DFT results

When tetragonal CoMnF₄ in P4/mmm is calculated with r2SCAN+U, the density is 4.82 g cm⁻³ and the energy relative to competing phases is 39 meV atom⁻¹.